DFT results

Be17 Zr2 (space group R-3m, rhombohedral)
functional: r²SCAN + SOC
remark: The undoped crystal's own electrons and holes change the coefficient by 10 μV/K or more up to 10²¹ per cm³ at 300 K, up to 10²¹ at 600 K and up to 10²¹ at 900 K, and the second set's often at heavier doping and lower temperature too. Those values hang on the overlap, and on giving electrons and holes the same relaxation time
carrier concentration n = p in the undoped material at room temperature: 2e+21 cm⁻³
carrier concentration n = p in the undoped material at 600 K: 2.1e+21 cm⁻³
carrier concentration n = p in the undoped material at 900 K: 2.2e+21 cm⁻³

AgPtF5 (space group C2/c)
functional: HSE06 + SOC
carrier concentration n = p in the undoped material at 900 K: 2e+16 cm⁻³

Ba1 Ge2 Ru2 (space group Fddd, orthorhombic)
functional: HSE06 + SOC
carrier concentration n = p in the undoped material at room temperature: 2.6e+20 cm⁻³
carrier concentration n = p in the undoped material at 600 K: 3.5e+20 cm⁻³
carrier concentration n = p in the undoped material at 900 K: 4.8e+20 cm⁻³

Cd1 Hg2 Se2 Te1 (space group Cmc21, orthorhombic)
functional: r²SCAN + SOC
remark: The undoped crystal's own electrons and holes change the coefficient by 10 μV/K or more up to 10¹⁹ per cm³ at 300 K, up to 10²⁰ at 600 K and up to 10²⁰ at 900 K, and the second set's often at heavier doping and lower temperature too. Those values, of which some even have their sign reversed, hang on the gap, and on giving electrons and holes the same relaxation time. r2SCAN usually makes a gap too narrow. HSE06 gives these bands a gap of 0.29 eV
carrier concentration n = p in the undoped material at room temperature: 6.7e+17 cm⁻³
carrier concentration n = p in the undoped material at 600 K: 3e+18 cm⁻³
carrier concentration n = p in the undoped material at 900 K: 7.3e+18 cm⁻³

monoclinic InSe
functional: r²SCAN + SOC
carrier concentration n = p in the undoped material at 600 K: 1.6e+14 cm⁻³
carrier concentration n = p in the undoped material at 900 K: 2.4e+16 cm⁻³

HgCdTe2 (space group Cm)
functional: r²SCAN + SOC
remark: The undoped crystal's own electrons and holes change the coefficient by 10 μV/K or more up to 10¹⁸ per cm³ at 300 K, up to 10¹⁹ at 600 K and up to 10¹⁹ at 900 K, and the second set's often at heavier doping and lower temperature too. Those values, of which some even have their sign reversed, hang on the gap, and on giving electrons and holes the same relaxation time. r2SCAN usually makes a gap too narrow. HSE06 gives these bands a gap of 0.46 eV
carrier concentration n = p in the undoped material at room temperature: 1.3e+17 cm⁻³
carrier concentration n = p in the undoped material at 600 K: 1.1e+18 cm⁻³
carrier concentration n = p in the undoped material at 900 K: 3.5e+18 cm⁻³

Ba1 Cu2 S3 Se1 Sn1 (space group P1, triclinic)
functional: r²SCAN + SOC
remark: The undoped crystal's own electrons and holes change the coefficient by 10 μV/K or more up to 10¹⁸ per cm³ at 900 K, and the second set's often at heavier doping and lower temperature too. Those values hang on the gap, and on giving electrons and holes the same relaxation time. r2SCAN usually makes a gap too narrow. HSE06 gives these bands a gap of 1.97 eV
carrier concentration n = p in the undoped material at 600 K: 1e+15 cm⁻³
carrier concentration n = p in the undoped material at 900 K: 9.7e+16 cm⁻³

GaAs (space group P42/mnm)
functional: r²SCAN + SOC
remark: The undoped crystal's own electrons and holes change the coefficient by 10 μV/K or more up to 10¹⁸ per cm³ at 900 K, and the second set's often at heavier doping and lower temperature too. Those values hang on the gap, and on giving electrons and holes the same relaxation time. r2SCAN usually makes a gap too narrow. HSE06 gives these bands a gap of 1.24 eV
carrier concentration n = p in the undoped material at 600 K: 3.6e+15 cm⁻³
carrier concentration n = p in the undoped material at 900 K: 1.5e+17 cm⁻³